Within r²SCAN, tetragonal ordered Ba0.25Sr0.75 (P4/mmm, no. 123) is found to have a unit cell volume (4 atoms) of 231.1 Å³.
monoclinic Be2 Li2 Si1 Te5 (C2, no. 5) was studied in r²SCAN, where its unit cell volume (20 atoms) equals 527.6 Å³.